Calculated properties

La3LuBiSb3 in Amm2 was studied in GGA-PBEsol, where its conventional cell volume equals 517.3 Å³ and its number of formula units Z equals 2.

Within HSE, tantalum(III) nitride in I4_1md is found to have a conventional cell volume (8 atoms) of 85.41 Å³.

LiGe2P3 in Cm was studied in GGA-PBEsol (remark: doubtful: it relaxed to a cell whose proportions differ from the given one's by over 8%), where its conventional cell volume equals 476.7 Å³, its number of atoms in the cell equals 24 and its volume per atom equals 19.86 Å³.

scandium orthoarsenate in I4_1/a was studied in r²SCAN, where its conventional cell volume (24 atoms) equals 247.9 Å³.

Within PET-OMat-S (machine-learned potential), Li2CaGeO4 in I-42m is found to have a conventional cell volume (16 atoms) of 180.8 Å³ and a volume per atom of 11.30 Å³.

zirconium disulphide in Fd-3m was studied in r²SCAN, where its conventional cell volume equals 1148 Å³, its number of atoms in the cell equals 48 and its volume per atom equals 23.92 Å³.

Within optB88-vdW, HfZrBr7Cl in P1 is found to have a conventional cell volume of 316.0 Å³ and a number of atoms in the cell of 10.

Within GGA-PBE, In2AlPAs2 in Cm is found to have a conventional cell volume (12 atoms) of 316.0 Å³.

Within r²SCAN, HfSi5CGe5 in P3m1 is found to have a conventional cell volume (12 atoms) of 244.8 Å³.

MgBiO3 in R-3 was studied in DFT-LDA, where its conventional cell volume (hexagonal axes) equals 403.8 Å³ and its number of atoms in the cell equals 30.

Sb2N4SeS3 in Cm was studied in rVV10, where its conventional cell volume (20 atoms) equals 478.4 Å³.

Within GGA-PBEsol, Cu4ZrTe4 in I-42m is found to have a conventional cell volume (18 atoms) of 430.7 Å³.

CdGaAlTe4 in I-4 was studied in r2SCAN+rVV10, where its conventional cell volume (14 atoms) equals 448.7 Å³.

Within PET-MAD-S 1.6 (machine-learned potential), BaSrW2O8 in I-4m2 is found to have a conventional cell volume of 435.5 Å³, a number of formula units Z of 2 and a volume per atom of 18.15 Å³.

Within PET-OMat-S (machine-learned potential), NbZn4 in R-3m is found to have a conventional cell volume (hexagonal axes, Z = 3) of 239.0 Å³.

Ta2Mo3Ni in R-3m was studied in EAM (force field) (remark: doubtful: it relaxed to a cell whose proportions differ from the given one's by over 8%), where its conventional cell volume (hexagonal axes) equals 295.0 Å³ and its number of atoms in the cell equals 18.

Within r2SCAN+rVV10, Ba2BeSiO2N2 in Cmc21 is found to have a conventional cell volume (Z = 4) of 455.0 Å³ and a volume per atom of 14.22 Å³.

Within PET-MAD-S 1.6 (machine-learned potential), Al4C2Ge in R3m is found to have a conventional cell volume (hexagonal axes) of 293.8 Å³ and a number of atoms in the cell of 21.

Within GGA-PBEsol, CdBe4S5 in R3m is found to have a conventional cell volume (hexagonal axes, Z = 3) of 480.4 Å³.

Nb2W2RuC5 in P3m1 was studied in GGA-PBEsol, where its conventional cell volume (Z = 1) equals 105.4 Å³ and its volume per atom equals 10.54 Å³.

Within r²SCAN, BaAgBi in P6_3/mmc is found to have a conventional cell volume (6 atoms) of 202.1 Å³.

CsCdBiBr6 in P312 was studied in GGA-PBEsol, where its conventional cell volume equals 364.9 Å³ and its number of formula units Z equals 1.

Within r2SCAN+rVV10, Fr2VSeS2 in C2/m is found to have a conventional cell volume of 851.8 Å³ and a number of formula units Z of 4.

Cu2AgAu9 in P4/mmm was studied in r²SCAN, where its conventional cell volume equals 198.6 Å³, its number of formula units Z equals 1 and its volume per atom equals 16.55 Å³.

Within GGA-PBE, ErCo4Si in P-6m2 is found to have a conventional cell volume (Z = 1) of 81.87 Å³.

Within r²SCAN, Ni3CuGa2 in P4/mmm is found to have a conventional cell volume of 69.36 Å³, a number of formula units Z of 1 and a volume per atom of 11.56 Å³.

NiSnOF5 in C2/m was studied in PBE+U, where its conventional cell volume equals 419.8 Å³ and its number of atoms in the cell equals 32.

Within PET-OMat-S (machine-learned potential), Ir3HgN in Pm-3m is found to have a conventional cell volume of 72.34 Å³ and a number of atoms in the cell of 5.

Within GGA-PBEsol, Ag2AlInTe4 in I-4 is found to have a conventional cell volume of 500.1 Å³ and a number of atoms in the cell of 16.

FeTi2Si2 in C2/m was studied in r²SCAN, where its conventional cell volume equals 277.0 Å³, its number of formula units Z equals 4 and its volume per atom equals 13.85 Å³.

Tm2S3 in Ia-3 was studied in optB86b-vdW, where its conventional cell volume equals 1931 Å³ and its number of formula units Z equals 16.

Within r²SCAN, Ta3Nb3Au2 in R32 is found to have a conventional cell volume (hexagonal axes) of 425.0 Å³ and a number of atoms in the cell of 24.